Zr6CrRu5 (space group Immm)
functional: r²SCAN
magnetisation: 0.11 T
spin polarisation at Fermi level: -54 %

YPd4Sn (space group Pbam, orthorhombic)
functional: r²SCAN
energy of formation: -0.72 eV/atom

Ba6Ni7F26 (space group Immm)
functional: r²SCAN+U
remark: has imaginary modes; without LO-TO splitting
top optical phonon: 510 cm-1

PbZnBP2O9 (space group P-1, triclinic)
functional: r²SCAN
energy above hull: 90 meV/atom
cohesive energy: 5.14 eV/atom
density: 4.80 g/cm³
formation energy with spin-orbit coupling: -2.055 eV/atom

Mn2FeS3 (space group P4/nmm, tetragonal)
functional: GGA-PBEsol
density: 4.71 g/cm³
energy above competing phases: 82 meV/atom
states at Fermi level: 0.36 per eV per atom

amorphous Si62Na20Li18 oxide
functional: r²SCAN+rVV10
remark: a learned potential made the glass
harmonic heat capacity (500 K): 1.07 J/(g K)
harmonic heat capacity (600 K): 1.13 J/(g K)

Hf2W2N3 (space group Imm2, orthorhombic)
functional: mBEEF
density of states within about 0.2 eV of the Fermi level: 0.498 states/eV per atom

Ni5PTe2 (space group I4/mmm, tetragonal), lattice fixed to that of Ni5AsTe2
functional: rVV10
lowest optical phonon at the zone centre (negative if imaginary): 73.26 cm⁻¹

CsRbAu2Se2 (space group Amm2, orthorhombic)
functional: evGW0@r²SCAN
computed band gap: 3.32 eV

La2InSn (space group P4/mmm, tetragonal), lattice fixed to that of La2InGa
functional: HSE
lowest optical phonon at the zone centre (negative if imaginary): 58.95 cm⁻¹

Y4PdAu3 (space group Pmm2, orthorhombic), (010) slab, outermost layer Y2Au2, subsurface Y2PdAu
functional: r²SCAN
work function: 3.45 eV

Mg3Si2 (space group P4/mbm, tetragonal)
functional: r²SCAN
field gradient Vzz (Si): 1.18 ×10²¹ V/m²
field gradient's asymmetry (Si): 0.75